r²SCAN run on CuNi₂Co (R3̄m) finished: quadrupole coupling size (Ni) = 0.775 MHz, highest NQR line (Ni) = 0.388 MHz, field gradient Vzz (Cu) = -0.19 ×10²¹ V/m², field gradient's asymmetry (Cu) = 0.00, quadrupole coupling size (Cu) = 1.02 MHz, highest NQR line (Cu) = 0.511 MHz
r²SCAN+rVV10 run on KBa2InI6 (R3) finished: quadrupole coupling size (In) = 14.5 MHz, highest NQR line (In) = 2.42 MHz
r²SCAN run on Ga₃Rh₂NiZr₃ (P6̄2m) finished: quadrupole coupling size (Ni) = 12.6 MHz, highest NQR line (Ni) = 6.30 MHz, field gradient Vzz (Rh) = 17.0 ×10²¹ V/m², field gradient's asymmetry (Rh) = 0.00, field gradient Vzz (Ga) = -3.57 ×10²¹ V/m², field gradient's asymmetry (Ga) = 0.76
r²SCAN run on LaHfAs2 (R-3m) finished: quadrupole coupling size (Hf) = 318 MHz, highest NQR line (Hf) = 68.2 MHz, field gradient Vzz (As) = -0.95 ×10²¹ V/m², field gradient's asymmetry (As) = 0.00, quadrupole coupling size (As) = 7.15 MHz, highest NQR line (As) = 3.58 MHz
r²SCAN+rVV10 run on Cd₂BaCs₂S₄ (C2/m) finished: quadrupole coupling size (Ba) = 74.3 MHz, highest NQR line (Ba) = 37.2 MHz, field gradient Vzz (Cd) = -7.87 ×10²¹ V/m², field gradient's asymmetry (Cd) = 0.46
r²SCAN+rVV10 run on CaSr₂Ba₃S₆ (C2/m) finished: quadrupole coupling size (Ca) = 0.329 MHz, highest NQR line (Ca) = 0.070 MHz
r²SCAN run on Bi₂Sc₅As (Pnma) finished: quadrupole coupling size (As) = 30.4 MHz, highest NQR line (As) = 15.8 MHz
r²SCAN run on TiTaCuAu (P4mm) finished: quadrupole coupling size (Ta) = 666 MHz, highest NQR line (Ta) = 143 MHz, field gradient Vzz (Cu) = -0.09 ×10²¹ V/m², field gradient's asymmetry (Cu) = 0.00
r²SCAN run on Co₉La₂Ca (R3̄m) finished: quadrupole coupling size (La) = 37.7 MHz, highest NQR line (La) = 8.08 MHz
r²SCAN run on In₂Sc₂S (R3̄m) finished: quadrupole coupling size (In) = 444 MHz, highest NQR line (In) = 73.9 MHz, field gradient Vzz (S) = 1.06 ×10²¹ V/m², field gradient's asymmetry (S) = 0.00, quadrupole coupling size (S) = 1.78 MHz, highest NQR line (S) = 0.890 MHz
r²SCAN+U run on GaFeAg₂O₄ (P3̄m1) finished: quadrupole coupling size (Ga) = 14.4 MHz, highest NQR line (Ga) = 7.18 MHz
r²SCAN run on NiAsSe (P2₁3) finished: quadrupole coupling size (As) = 142 MHz, highest NQR line (As) = 71.1 MHz, field gradient Vzz (Se) = 11.7 ×10²¹ V/m², field gradient's asymmetry (Se) = 0.00
r²SCAN run on PdLaSrGe₂ (C2/m) finished: quadrupole coupling size (La) = 18.6 MHz, highest NQR line (La) = 3.61 MHz, field gradient Vzz (Pd) = 15.6 ×10²¹ V/m², field gradient's asymmetry (Pd) = 0.07, quadrupole coupling size (Pd) = 249 MHz, highest NQR line (Pd) = 74.5 MHz
r²SCAN run on ZrLa₄N₅ (I4) finished: quadrupole coupling size (Zr) = 47.6 MHz, highest NQR line (Zr) = 14.3 MHz
r²SCAN run on Al₂Pd₄ZrHf (P6̄m2) finished: quadrupole coupling size (Zr) = 32.3 MHz, highest NQR line (Zr) = 9.68 MHz, field gradient Vzz (Al) = 3.95 ×10²¹ V/m², field gradient's asymmetry (Al) = 0.00, quadrupole coupling size (Al) = 14.0 MHz, highest NQR line (Al) = 4.20 MHz
r²SCAN run on CuPdCa₂ (P2₁/m) finished: quadrupole coupling size (Cu) = 20.0 MHz, highest NQR line (Cu) = 11.1 MHz